{"formula": "thallium copper tin telluride Tl2Cu2SnTe4", "sg": "Ibam", "case": "(001) slab", "xc": "r2SCAN", "surface energy [J/m²]": 0.16}
{"formula": "Ni3AuZn2 intermetallic", "sg": "P4/mmm", "case": "(110) slab, 4.0 Å thick film", "xc": "r2SCAN", "surface energy [J/m²]": 1.51}
{"formula": "MoBe intermetallic", "sg": "Cmcm", "case": "(041) slab", "xc": "r2SCAN", "surface energy [J/m²]": 3.38}
{"formula": "(110) Fe(NO3)2 surface", "sg": "P21/c", "xc": "r2SCAN+U+rVV10", "surface energy [J/m²]": 0.42}
{"formula": "(100) TlCd5O(OH)6F5 surface", "sg": "Pm", "xc": "r2SCAN+rVV10", "remark": "may be polar", "surface energy [J/m²]": 0.83}
{"formula": "ScPt5Si", "sg": "P4/mmm", "case": "(113) surface", "xc": "r2SCAN", "surface energy [J/m²]": 1.99}
{"formula": "Mg2PdBi intermetallic", "sg": "P4/mmm", "case": "(110) slab, 4.6 Å thick film", "xc": "PET-OMat-S (machine-learned potential)", "surface energy [J/m²]": 0.63}
{"formula": "(100) Heusler Co2TiSn surface", "case": "top layer half a plane of Co, then TiSn", "xc": "r2SCAN", "surface energy [J/m²]": 2.42}
{"formula": "Y4CoCu3", "sg": "Pm", "case": "(210) surface", "xc": "r2SCAN", "surface energy [J/m²]": 1.19}
{"formula": "(102) stannite CuZn2InS4 surface", "xc": "r2SCAN", "surface energy [J/m²]": 0.56}
{"formula": "(010) Mg2Zn2Se3Te surface", "sg": "Cm", "case": "4.2 Å thick film", "xc": "MACE-MPA-0 (machine-learned potential)", "surface energy [J/m²]": 0.27}
{"formula": "Ca5Zn2In", "sg": "I4/mcm", "case": "(102) surface, ending in CaZn over Ca", "xc": "r2SCAN", "surface energy [J/m²]": 0.63}
{"formula": "cadmium telluride CdTe3", "sg": "P-3m1", "case": "(10-10) slab", "xc": "r2SCAN+D4", "remark": "perhaps lowered by a distortion", "surface energy [J/m²]": 0.06}
{"formula": "InAlBi2 intermetallic", "sg": "I-42d", "case": "(001) slab, top layer half a plane of Bi, then InAl", "xc": "r2SCAN+rVV10", "surface energy [J/m²]": 0.69}
{"formula": "tantalum rhodium phosphide TaRhP", "sg": "Pnma", "case": "(010) slab, 7.5 Å thick film", "xc": "r2SCAN", "surface energy [J/m²]": 2.24}
{"formula": "(110) CdIn2GeAs4 surface", "sg": "I-4", "xc": "r2SCAN+rVV10", "surface energy [J/m²]": 0.72}
{"formula": "hafnium nickel phosphide Hf2NiP", "sg": "P21/m", "case": "(10-1) slab, top layer NiP, then 2 Hf", "xc": "r2SCAN", "surface energy [J/m²]": 1.90}
{"formula": "scandium nickel boride Sc2Ni6B", "sg": "Fm-3m", "case": "(111) slab, 8.6 Å thick film", "xc": "HSE06", "remark": "doubtful: it includes the strain energy of another functional's geometry", "surface energy [J/m²]": 1.70}
{"formula": "Au3In intermetallic", "sg": "Pmmn", "case": "(100) slab", "xc": "PBEsol", "surface energy [J/m²]": 0.87}
{"formula": "BaGeO3", "sg": "P63cm", "case": "(11-20) surface", "xc": "r2SCAN", "surface energy [J/m²]": 0.62}
{"formula": "Co3PtNi2", "sg": "P3m1", "case": "(11-20) surface, 6.4 Å film", "xc": "PET-OMat-S (machine-learned potential)", "surface energy [J/m²]": 2.22}
{"formula": "potassium iron molybdenum oxide KFeMo2O8", "sg": "P-3m1", "case": "(10-10) slab, 9.8 Å thick film", "xc": "vdW-DF2", "remark": "doubtful: it includes the strain energy of another functional's geometry", "surface energy [J/m²]": 1.53}
{"formula": "ScNi2Si2", "sg": "I4/mmm", "case": "(103) surface, ending in Ni over Si", "xc": "r2SCAN", "surface energy [J/m²]": 1.63}
{"formula": "Fe2Ir3 intermetallic", "sg": "R-3m", "case": "(10-11) slab, 9.2 Å thick film", "xc": "PBEsol", "surface energy [J/m²]": 3.04}